Calculated properties

compound	space group	functional	r2SCAN λ⟨ω²⟩ with spin-orbit correction where applied [meV²]	r2SCAN logarithmically averaged phonon energy ħω_log, with the spin-orbit coupling correction if any [meV]
barium monosilicide	Cmcm	DFT-r2SCAN	58	11.9
NiPtGe2	P21/m	Eliashberg theory (on r2SCAN's linear response, with PBEsol's spin-orbit correction)	102	13.8
AuPb	P63/mmc	Eliashberg theory (on r2SCAN's linear response, with PBEsol's spin-orbit correction)	30	5.9
YAuIn2	I4/mmm	Eliashberg theory (on r2SCAN's linear response, with PBEsol's spin-orbit correction)	50	8.3